## NiAl(110)/WC-terminated W2C(110) (ζ-Fe2N structure) interface
r2SCAN+rVV10 results
reversible work per unit area to separate the interface into two free surfaces: 3.51 J/m²
work of adhesion (limited to the metal's work of cohesion): 3.51 J/m²
equilibrium contact angle: 41 degrees
vertical distance across the interface: 1.48 Å

## ZnAmCl4 (I41/a)
r2SCAN+rVV10 results
electron DOS mass mde: 0.38 mₑ
NC (300 K): 5.9e+18 per cm³
energy difference from the first conduction band to the next with the same spin: 1.19 eV
valence-band density-of-states effective mass: 35 mₑ
effective density of states in the valence band at 300 K: 5.2e+21 per cm³
ΔE to next VB (same spin): 0.00 eV

## YTiPt6 (P4/mmm)
MACE-MPA-0 (machine-learned potential) results
elastic stiffness constant C44: 101.8 GPa
Poisson's ratio (Voigt–Reuss–Hill average): 0.321
speed of sound (longitudinal, polycrystalline): 4.505 km s⁻¹
aggregate shear-wave velocity VS: 2.312 km s⁻¹
elastic Debye temperature θD: 302.6 K

## C24H30N2O6 (P1)
r2SCAN+rVV10 results
mean C Bader volume: 9.2 Å³
mean H Bader volume: 6.4 Å³
mean O Bader volume: 16.1 Å³
mean N Bader volume: 14.5 Å³